Task: estimate the PET-OMAD-S (machine-learned potential) result for B3 lithium chloride.
Answer: unit cell volume (Z = 4) 160.6 Å³

Task: estimate the PBEsol result for Al2Sc3N5 (C2/m).
Answer: unit cell volume 201.7 Å³ and number of atoms in the cell 20

Q: What does PBE+D3(BJ) give for In₃B₅N₈ (P3m1)?
A: The unit cell volume (Z = 1) is 182.7 Å³.

Q: What does Stillinger-Weber (force field) give for Cd4ZnSe4Te (R3m)?
A: The unit cell volume (hexagonal axes, 30 atoms) is 830.4 Å³.

Q: What does SevenNet-l3i5+D3(BJ) (machine-learned potential) give for In₂TeSe (Cm)?
A: The unit cell volume (16 atoms) is 517.8 Å³.

Task: estimate the MS-PBEl result for LaAuAl (P6̄m2).
Answer: unit cell volume 72.16 Å³, number of formula units Z 1 and volume per atom 24.05 Å³

Task: estimate the r2SCAN result for BC2V6 (R-3).
Answer: unit cell volume (hexagonal axes) 296.6 Å³ and number of atoms in the cell 27

Q: What does r2SCAN+U give for LiCuCoF₆ (P4₂nm)?
A: The unit cell volume (18 atoms) is 190.8 Å³.

Task: estimate the r2SCAN+SOC result for Ag₃Pd₂Sn (C2).
Answer: unit cell volume 204.7 Å³, number of atoms in the cell 12 and volume per atom 17.06 Å³

Q: What does r2SCAN give for VMo₇ (P4/mmm)?
A: The unit cell volume (8 atoms) is 123.1 Å³.

Task: estimate the PET-OMat-S (machine-learned potential) result for FePt₃B₄ (Pm).
Answer: unit cell volume (8 atoms) 81.99 Å³ and volume per atom 10.25 Å³

Q: What does GFN1-xTB (tight binding) give for Co₃PdSi₄ (R3)?
A: The unit cell volume (hexagonal axes, Z = 3) is 294.9 Å³.